YBi₂O₄I (space group P4/mmm), at 600 K
functional: r²SCAN
percentage ratio of third-order to harmonic forces under classical thermal sampling: 22
four-phonon scattering as a percentage of all scattering of heat-carrying phonons: 19
tunnelling contribution as a percentage of thermal conductivity: 11

orthorhombic CuTa2O6 (space group Pmmm), at 600 K
functional: r²SCAN
percentage ratio of third-order to harmonic forces under classical thermal sampling: 21
four-phonon scattering as a percentage of all scattering of heat-carrying phonons: 14
tunnelling contribution as a percentage of thermal conductivity: 19